According to r2SCAN with HSE06 band edges, an O interstitial in Cs3IO5 (space group Cmcm) has a (2-/1-) defect level above the top of the valence band of 2.63 eV and a (2-/1-) defect level below the bottom of the conduction band of 1.34 eV.

According to r²SCAN, La3Pd2Sn4 (space group C2/m) has an unscreened Drude plasma energy of 2.47 eV, a minimum unscreened ħω_p over polarizations of 2.16 eV, an energy of the lowest plasmon mode of 12.21 eV, a solar absorptance at zero transmittance of 51 %, a daylight transmittance of a 10 nm film of 32 % and a width of the hyperbolic region of 0.00 eV.

According to r2SCAN+rVV10, YMg(110) on a La2TiO5(010) substrate has a shortest nearest-neighbour distance across the interface of 2.17 angstrom and an interface dipole barrier of 2.04 eV.

At the r²SCAN level, NaLiCuOF2 (space group P1) shows an E_form of -2.24 eV atom⁻¹.

According to r²SCAN, SmHS (space group P-6m2) (remark: 4f levels left out) has a theoretical E_g (direct) of 2.63 eV.

At the MACE-MPA-0 (machine-learned potential) level, TaRhCo (space group P63/mmc) (+3% biaxial strain in the (0001) plane, other dimensions held) shows a minimum optical phonon frequency ω_min at the Γ point (imaginary modes negative) of 56.85 1/cm.

According to r2SCAN+rVV10, SrPt4Bi12 (space group Im-3) has a G of 18.2 GPa, a Young's modulus of 50.7 GPa, a transverse contraction ratio of 0.39, a density ρ of 11.4 g cm⁻³, a bulk modulus of 75.8 GPa and an elastic anisotropy index Aᵁ of 1.0.

At the r²SCAN level, MgPdAs (space group P4/nmm) shows a magnitude of C_Q(As) of 56.5 MHz and a highest nuclear quadrupole resonance frequency of arsenic of 28.2 MHz.

According to r²SCAN, Y4GeSi3 (space group Pmm2) has a real part of the dielectric function at 633 nm of 6.4 and an absorptive part ε_2 of the complex permittivity for 633 nm light of 14.

According to r²SCAN, Ti2Rh9Zn (space group P4/mmm) has a width of the hyperbolic region of 0.00 eV and a mean imaginary dielectric constant ε₂ due to interband transitions at wavelengths of 800 to 2500 nm of 65.

According to r²SCAN, Bi2S6O21 (space group P-1) has an electron Fröhlich parameter α_e of 9.33 and a mean longitudinal optical phonon energy of 41 meV.

According to r²SCAN, ScMgZn (space group P63/mmc) has an E_form of -0.27 eV atom⁻¹.